DFT results

With DFT (PBE), we obtain for Ta3Nb2Ru5 [P2/m] a unit-cell volume of 159.8 Å³ and a number of atoms in the cell of 10.